Formula  Symmetry  System  Functional  Remark  Result
orthorhombic Cu2NiIn  Pmmn, No. 59  -  r2SCAN  -  net spin moment 0.00 μ_B/atom
Rb4GeBr6  R-3c  -  r2SCAN+rVV10  -  size of the Br NMR quadrupolar coupling C_Q 106 MHz; highest ν_NQR(Br) 53.4 MHz
monoclinic Sc2In2Al3N7  Cm, No. 8  -0.8% uniaxial strain along [010]  r2SCAN  doubtful  hole conductivity effective mass (directional harmonic mean) 1.117 m0
tetragonal CeAg2UO2Se2  P4mm, No. 99  -  r2SCAN  -  volume magnetization μ_0M 0.30 T; spin polarisation P(E_F) 85 %